Calculated properties

Task: estimate the r2SCAN+D3(BJ) result for SiGeS$_4$ (space group P2$_1$).
Answer: unit cell volume 282.9 Å³ and number of atoms in the cell 12

Task: estimate the r²SCAN result for SrAg$_2$Al$_5$ (space group Immm).
Answer: unit cell volume 317.1 Å³, number of atoms in the cell 16 and volume per atom 19.82 Å³

Q: What does PET-OMat-S (machine-learned potential) give for Pd2CuSn (space group P4/mmm)?
A: The unit cell volume is 63.15 Å³ and the number of formula units Z is 1.

Task: estimate the HSE06+D3 result for C14 ZrAl$_2$ (space group P6$_3$/mmc).
Answer: unit cell volume (12 atoms) 200.9 Å³

Task: estimate the PBE result for NiAgCu$_4$ (space group Cm).
Answer: unit cell volume 153.6 Å³ and number of formula units Z 2

Q: What does r²SCAN give for MnFeCo$_3$NiPd$_2$ (space group C2/m)?
A: The unit cell volume (16 atoms) is 200.9 Å³.

Task: estimate the PBE+U result for Cu$_4$CrF$_7$ (space group R3m).
Answer: unit cell volume (hexagonal axes) 535.0 Å³ and number of formula units Z 3

Q: What does r2SCAN+U give for Fe$_2$W$_2$MoO$_{12}$ (space group C2/c)?
A: The unit cell volume (68 atoms) is 1197 Å³.

Q: What does r2SCAN+D3(BJ) give for ZrMo2O8 (space group C2/m)?
A: The unit cell volume (22 atoms) is 322.5 Å³.

Q: What does r²SCAN give for Cu$_2$ZnSnSe$_4$ (space group Pmm2)?
A: The unit cell volume (Z = 1) is 185.6 Å³ and the volume per atom is 23.20 Å³.

Task: estimate the PET-OMAD-S (machine-learned potential) result for RbKH$_2$S$_2$O$_6$ (space group P1).
Answer: unit cell volume 172.3 Å³ and number of formula units Z 1

Q: What does r2SCAN+U give for YCoMnF$_7$ (space group Cc)?
A: The unit cell volume is 502.4 Å³ and the number of atoms in the cell is 40.